Computed values

When Al2FeSSe3 (space group P1, No. 1) is calculated with DFT (r2SCAN), the maximum local spin magnetic moment μ_spin within a sphere is 3.32 Bohr magnetons.
When MnCoRhGa (space group F-43m) is calculated with DFT (r2SCAN), the maximum local spin magnetic moment μ_spin within a sphere is 3.59 Bohr magnetons.